## β-RuP4 in P-1
r²SCAN+rVV10 results
mass per unit volume: 4.82 g/cc
energy relative to competing phases: -47 meV atom⁻¹
energy of cohesion: 4.71 eV/atom
measured: density 4.84 g/cm³ (h (triclinic), 298 K, X-ray density)

## C2FNOS in #29
r²SCAN+D4 results
mass per unit volume: 1.82 g/cc
energy relative to competing phases: 267 meV atom⁻¹

## Ga12P6Rb4Sb4Zn in #217
DFT (r2SCAN) results
mass per unit volume: 4.94 g/cc
energy relative to competing phases: 45 meV atom⁻¹
energy of cohesion: 2.96 eV/atom

## B2FeW2 in #127
DFT (r2SCAN) results
mass per unit volume: 14.06 g/cc
energy relative to competing phases: -26 meV atom⁻¹
energy of cohesion: 6.97 eV/atom
electronic density of states at the Fermi level N(EF): 0.35 per eV per atom

## S2Sc in #12
DFT (r2SCAN) results
mass per unit volume: 3.07 g/cc
energy of cohesion: 5.07 eV/atom

## Bi3W in #166
r²SCAN+rVV10 results
mass per unit volume: 11.92 g/cc
energy relative to competing phases: 369 meV atom⁻¹
energy of cohesion: 3.64 eV/atom
electronic density of states at the Fermi level N(EF): 0.54 per eV per atom

## BiGeS4 in P2/c
r²SCAN+rVV10 results
mass per unit volume: 4.45 g/cc
energy relative to competing phases: 34 meV atom⁻¹
energy of cohesion: 3.51 eV/atom

## non-crystalline Se-Si-Ge-Te (30 at.% Si, 20 at.% Ge and 19 at.% Te, balance Se)
r²SCAN+rVV10 results
remark: a learned potential made the glass
mass density ρm: 4.112 g/cc
modulus of elasticity: 27.672 GPa
mean coordination number ⟨r⟩: 2.997
bond length averaged over all bonds: 2.450 Å
energy of formation: -0.108 eV/atom

## SbSe2 in #12
r²SCAN+D4 results
mass per unit volume: 5.58 g/cc
energy relative to competing phases: -1 meV atom⁻¹

## Mg2NiRh5Si2 in #127
DFT (PBEsol) results
mass per unit volume: 7.98 g/cc
energy relative to competing phases: 141 meV atom⁻¹
electronic density of states at the Fermi level N(EF): 0.82 per eV per atom

## non-crystalline zinc gallium oxide (Zn0.66Ga0.34O1.17)
r²SCAN+rVV10 results
remark: a learned potential made the glass
dens.: 5.33 g/cc

## RuV2O6 in P21/c
r²SCAN+U results
mass per unit volume: 5.55 g/cc
energy relative to competing phases: 42 meV atom⁻¹
electronic density of states at the Fermi level N(EF): 0.14 per eV per atom

## Bi2O9Si3 in #176
DFT (r2SCAN) results
mass per unit volume: 5.56 g/cc
energy relative to competing phases: 3 meV atom⁻¹
energy of cohesion: 5.60 eV/atom

## N2O7Zr in #11
r²SCAN+rVV10 results
mass per unit volume: 2.94 g/cc
energy relative to competing phases: 28 meV atom⁻¹
energy of cohesion: 4.84 eV/atom

## amorphous Si54Al46 oxide
a learned potential results
ρ_mass: 2.442 g/cc
atomic number density: 72.881 atoms/nm³
mean cation coordination number: 4.109

## non-crystalline lanthanum hafnium aluminum oxide (La0.37Hf0.34Al0.29O1.67)
r²SCAN+rVV10 results
remark: a learned potential made the glass
dens.: 6.53 g/cc

## Ge2PdRu in #123
DFT (r2SCAN) results
mass per unit volume: 10.05 g/cc
average nearest-neighbour interatomic distance: 2.642 Å
a-axis lattice constant: 3.003 Å
lattice constant c: 6.465 Å
mean bond length between the Pd site and its 8 nearest neighbours: 2.724 Å

## pyrochlore Mn2O7Y2
r²SCAN+U results
mass per unit volume: 5.45 g/cc
energy relative to competing phases: -53 meV atom⁻¹

## As3Fe4Ge in #146, nonmagnetic calculation
DFT (r2SCAN) results
mass per unit volume: 8.41 g/cc
energy of cohesion: 3.59 eV/atom
electronic density of states at the Fermi level N(EF): 1.494 per eV per atom

## CsH2O2P in #62
DFT (r2SCAN) results
mass per unit volume: 2.96 g/cc
energy relative to competing phases: 41 meV atom⁻¹
energy of cohesion: 3.85 eV/atom

## In2LaNi2 in #12
DFT (PBEsol) results
mass per unit volume: 8.09 g/cc
energy relative to competing phases: 4 meV atom⁻¹
electronic density of states at the Fermi level N(EF): 0.60 per eV per atom

## Al2Mg2NiPd3 in #107
DFT (r2SCAN) results
mass per unit volume: 6.885 g/cc
average nearest-neighbour interatomic distance: 2.589 Å
a-axis lattice constant: 4.239 Å
lattice constant c: 12.90 Å
average bond length from Ni to its 13 closest atoms: 2.767 Å
average bond length from Pd to its 13 closest atoms: 2.795 Å

## CGaTiV in #186
DFT (r2SCAN) results
mass per unit volume: 5.96 g/cc
energy relative to competing phases: -6 meV atom⁻¹
energy of cohesion: 5.68 eV/atom
electronic density of states at the Fermi level N(EF): 0.38 per eV per atom

## Cd6STe5 in #8
r²SCAN+rVV10 results
mass per unit volume: 5.67 g/cc
energy relative to competing phases: 14 meV atom⁻¹
energy of cohesion: 2.51 eV/atom